First-principles data

| Formula | Symmetry | Theory | Total spin moment per formula unit [μB] |
|---|---|---|---|
| Cr(BF4)F2 | C2/m | r2SCAN+U | 0.00 |
| Zr3Cu3Sn3H2 | P-62m | DFT (r2SCAN) | 0.00 |